First-principles data

r²SCAN+rVV10 run on tetragonal CuAg₂In (I4/mmm) finished: unit cell volume (Z = 2) = 132.6 Å³
r²SCAN run on PrW4C4 (I4/m) finished: unit cell volume = 234.2 Å³, number of atoms in the cell = 18
r²SCAN run on Mn2Pt5In (Pbam) finished: unit-cell volume = 249.8 Å³, number of atoms in the cell = 16
r²SCAN run on tetragonal ZrSiSb (P4/nmm) finished: unit cell volume (6 atoms) = 122.3 Å³
rSCAN run on beta-cristobalite silicon dioxide (I4̄2d) finished: volume of the unit cell (Z = 4) = 178.5 Å³
PET-OMAD-S (machine-learned potential) run on monoclinic Ru₃Cu₄Al₃ (Pm) finished: volume of the conventional unit cell = 126.6 Å³, number of atoms in the cell = 10
MACE-MPA-0 (machine-learned potential) run on tetragonal V₂O₂Se (I4/mmm) finished: conventional cell volume = 132.6 Å³, number of atoms in the cell = 10, volume per atom = 13.26 Å³
r²SCAN run on tetragonal BaPd₄Bi₂ (I4/mcm) finished: unit cell volume = 627.8 Å³, number of atoms in the cell = 28
GFN1-xTB (tight binding) run on monoclinic Bi₈TeSe₃S₂ (Pm) finished: conventional cell volume = 380.4 Å³, number of formula units Z = 1
PET-MAD-S 1.6 (machine-learned potential) run on AlInPAs (Cm) finished: unit cell volume = 194.3 Å³, number of formula units Z = 2
PBEsol run on rhombohedral CdHgTe₂ (R3m) finished: unit cell volume (hexagonal axes) = 413.0 Å³, number of formula units Z = 3, volume per atom = 34.42 Å³
PET-OMat-S (machine-learned potential) run on trigonal Ti₄W₅ (P3̄m1) finished: unit cell volume (9 atoms) = 145.6 Å³
r²SCAN run on ScInSe2 (R-3m) finished: volume of the conventional unit cell (hexagonal axes, Z = 3) = 306.0 Å³
r²SCAN run on tetragonal BiGa₂O₆ (P4₂/mnm) finished: cell volume V = 203.2 Å³, number of atoms in the cell = 18
r²SCAN run on monoclinic HfB₂O₅ (P2₁/c) finished: unit cell volume (Z = 4) = 271.7 Å³, volume per atom = 8.490 Å³
r²SCAN+rVV10 run on hexagonal K₂Ba₃Ag₁₈ (P6/mmm) finished: unit-cell volume = 636.9 Å³, number of atoms in the cell = 23
r²SCAN run on hexagonal Pb₃NBi (P6₃/mmc) finished: volume of the unit cell = 263.0 Å³, number of atoms in the cell = 10
AM05 run on rhombohedral CaIn₂GeO₆ (R3̄) finished: unit cell volume (hexagonal axes) = 407.4 Å³, number of atoms in the cell = 30
r²SCAN+U run on CoGe2F6 (C2/c) finished: unit cell volume = 532.4 Å³, number of atoms in the cell = 36
r²SCAN run on tetragonal Zr₂Ti₂AsSb (I4mm) finished: unit cell volume = 229.6 Å³, number of formula units Z = 2
GFN1-xTB (tight binding) run on ε-Ti2N (P42/mnm) finished: unit cell volume = 73.88 Å³, number of formula units Z = 2
PET-OMAD-S (machine-learned potential) run on orthorhombic Ag₂CdGeS₂Se₂ (Fmm2) finished: unit cell volume (Z = 4) = 765.3 Å³
r²SCAN+rVV10 run on orthorhombic Li₈HgCd₃S₈ (Cmm2) finished: cell volume = 769.6 Å³, number of atoms in the cell = 40
rigid-ion Morse (force field) run on monoclinic ZrSnO₄ (C2/c) finished: unit-cell volume = 284.0 Å³, number of formula units Z = 4